{"formula": "Bi8V7MoO32", "sg": "C2", "xc": "r²SCAN", "crystal density [g/cm^3]": 6.84, "energy above the convex hull of competing phases [meV atom⁻¹]": 21, "energy of cohesion [eV per atom]": 5.13}